Crystal & Space group & Method & Result \\
\hline
SrTiO$_3$ & P4mm & r²SCAN & cell volume (Z = 1) 59.77 Å³ \\
Li$_4$MgZn$_3$As$_4$ & P-43m & SCAN & cell volume 210.7 Å³; number of formula units Z 1 \\
BaZrF6 & Cmme & r²SCAN & cell volume 479.7 Å³; number of formula units Z 4 \\
In$_2$Mo$_5$O$_{10}$ & P-1 & r²SCAN & cell volume (34 atoms) 412.1 Å³ \\
GdRu$_4$In$_2$Sn$_4$ & I-42m & PBE+U & cell volume 478.9 Å³; number of atoms in the cell 22 \\
AgBaAs & P-6m2 & GGA-PBEsol & cell volume (Z = 1) 80.49 Å³ \\
Mn2CoP2 & P-4m2 & r²SCAN & cell volume (5 atoms) 67.25 Å³; volume per atom 13.45 Å³ \\
Pd$_2$CuIn & P-6m2 & GGA-PBEsol & cell volume (4 atoms) 62.27 Å³ \\
InAlSe$_2$ & I4/mcm & GGA-PBEsol & cell volume 397.3 Å³; number of formula units Z 4; volume per atom 24.83 Å³ \\
Pd6Au5Al & Cmmm & r²SCAN & cell volume (24 atoms) 382.1 Å³ \\
Zr$_2$CoGa & P2$_1$/m & r²SCAN & cell volume 143.5 Å³; number of formula units Z 2; volume per atom 17.93 Å³ \\
ErBiO$_3$ & Ibca & r²SCAN & cell volume 1258 Å³; number of formula units Z 16 \\